Simulation summary

C₂₃H₁₂F₃NO₆S₄ in P1̄, No. 2; PET-OMat-S+D3(BJ) (machine-learned potential); unit cell volume (Z = 2) 1102 Å³